Simulation summary

Task: estimate the r²SCAN+rVV10 result for Zr2At5Cl in Amm2.
Answer: mean Bader basin volume (Zr) 15.8 Å³, mean Bader basin volume (At) 50.2 Å³ and mean Bader basin volume (Cl) 33.5 Å³

Q: What does r2SCAN meta-GGA give for the (001) facet of Ir4BaSi4 in I4/m (4.1 Å thick layer) (remark: doubtful)?
A: The density of states within about 0.2 eV of the Fermi level is 0.597 states/eV per atom.

Q: What does r2SCAN meta-GGA give for Ga3IrY3 in C2/m?
A: The permittivity at 633 nm (ε1) is 1.3 and the permittivity at 633 nm (ε2) is 14.

Task: estimate the HSE06 hybrid DFT result for CrSbTe in P2_13.
Answer: calculated least direct gap 0.97 eV and calculated band gap with spin-orbit coupling 0.73 eV

Q: What does HSE06 + spin-orbit coupling give for electrons in the conduction band of BeHgS2 in Pna2_1?
A: The highest power factor over relaxation time (300 K) is 2.1 ×10¹⁰ W/(m K² s), the highest power factor over relaxation time (600 K) is 5.6 ×10¹⁰ W/(m K² s) and the highest power factor over relaxation time (900 K) is 9.8 ×10¹⁰ W/(m K² s).

Q: What does r²SCAN with HSE06 band edges give for a vacant silicon site in 6H-SiC in P6_3mc (2b site at fractional coordinates 1/3, 2/3, 0.17, optimal growth conditions for forming this defect)?
A: The formation energy with Fermi level in mid gap is 6.00 eV.

Q: What does r2SCAN meta-GGA give for Au2Cu6Ge in P2/m?
A: The mean Bader basin volume (Cu) is 11.9 Å³, the mean Bader basin volume (Au) is 18.0 Å³ and the mean Bader basin volume (Ge) is 15.3 Å³.

Q: What does r²SCAN+rVV10 give for Be3CdHg2Te6 in I-42d?
A: The binding energy of a hydrogen-like acceptor is 33.8 meV, the orbital radius of a hydrogen-like acceptor is 16.4 Å and the static permittivity that screens a point charge is 12.9.

Task: estimate the r2SCAN meta-GGA result for Pd8LaBaB2 in P6/mmm.
Answer: plasma frequency 3.39 eV, rms Fermi velocity 5.01 ×10⁵ m/s, resistivity times mean free path 23.6 ×10⁻¹⁶ Ω m², lowest plasma frequency 2.59 eV, highest plasma frequency 4.60 eV and resistivity times mean free path along best axis 13.8 ×10⁻¹⁶ Ω m²

Q: What does r²SCAN + spin-orbit coupling give for LaMnAgGe2 in I-4m2?
A: The orbital moments (spins along a, Ag) is 0.003 μB.

Q: What does r2SCAN meta-GGA give for Ni4GdP2 in P4_2/mnm?
A: The elastic constant (C11) is 257 GPa, the elastic constant (C12) is 126 GPa, the elastic constant (C13) is 139 GPa, the elastic constant (C33) is 285 GPa, the elastic constant (C44) is 101 GPa and the elastic constant (C66) is 93.9 GPa.

Q: What does r2SCAN meta-GGA give for NiRh3 in P63/mmc?
A: The root-mean-square Fermi velocity is 4.12 10⁵ m/s, the plasma frequency along a is 5.75 eV, the plasma frequency along b is 5.75 eV and the plasma frequency along c is 5.39 eV.

Q: What does r²SCAN+rVV10 give for rock-salt NdN(100) on top of tetragonal WO3(001)?
A: The work of separation is 0.852 J/m², the shortest distance across is 2.53 Å and the interface dipole is -2.57 eV.

Task: estimate the r²SCAN+rVV10 result for P42/mnm TaO2(100) on Fm-3m HfO2(111), fit 2.
Answer: shortest distance across 2.04 Å and interface dipole 0.379 eV

Task: estimate the r²SCAN+rVV10 result for PuPb2Cl8 in C2/m.
Answer: hole mass (at 11° from a) 2.0 m_e, hole mass (at 11° from the normal to the ab plane) 4.3 m_e and hole mass (along b) 42 m_e

Q: What does r2SCAN meta-GGA give for L12 HgTi3?
A: The wavelength (dip in reflectance) is 460 nm and the reflectance (dip in reflectance) is 42 %.

Q: What does r2SCAN meta-GGA give for TiMgYS4 in Imma?
A: The bulk modulus is 72 GPa.

Q: What does r2SCAN meta-GGA give for Zn3CaO4 in Cm?
A: The calculated band gap is 1.8 eV.

Task: estimate the DFT (PBEsol) result for a two-dimensional structure of Cr2MnO8.
Answer: ionization energy 8.3 eV

Task: estimate the DFT (PBEsol) result for Bi2Mn2Ra in I4/mmm.
Answer: lattice constant a 4.434 Å and lattice constant c 14.45 Å

Q: What does r²SCAN+rVV10 give for BiMnRb in P4/nmm?
A: The elastic constant (C11) is 53.5 GPa, the elastic constant (C12) is 5.7 GPa, the elastic constant (C13) is 14.4 GPa, the elastic constant (C33) is 32.4 GPa, the elastic constant (C44) is 7.9 GPa and the elastic constant (C66) is 21.0 GPa.

Task: estimate the r2SCAN meta-GGA result for Ga2Zn8Au in C2/m.
Answer: volume 16 Å³ per atom

Q: What does r²SCAN+rVV10 give for Y5Sb4Se in I4/mmm?
A: The unscreened plasma energy of free electrons is 3.10 eV, the least unscreened plasma energy over polarisations is 2.91 eV, the lowest plasmon is 15.14 eV, the sunlight absorbed by an opaque piece is 63 %, the daylight through a 10 nm film is 37 % and the width of hyperbolic range is 0.00 eV.

Q: What does r2SCAN meta-GGA give for Ag2PdSr3 in Pnma?
A: The field gradient Vzz (Pd) is 6.33 ×10²¹ V/m², the field gradient's asymmetry (Pd) is 0.40, the quadrupole coupling size (Pd) is 101 MHz and the highest NQR line (Pd) is 29.4 MHz.